Simulation summary

Compound  Symmetry  Method  Result
orthorhombic KAgZrTe3  Cmcm  r2SCAN+rVV10  unit cell volume 719.8 Å³; number of atoms in the cell 24
triclinic LaNbO3  P-1  DFT (r2SCAN)  unit cell volume 285.6 Å³; number of atoms in the cell 20; volume per atom 14.28 Å³
trigonal MgCdZnS3  P3m1  DFT (PBEsol)  unit cell volume 106.0 Å³; number of formula units Z 1; volume per atom 17.67 Å³
trigonal Sc3Y4BN8  P3m1  DFT (r2SCAN)  unit cell volume (Z = 1) 246.4 Å³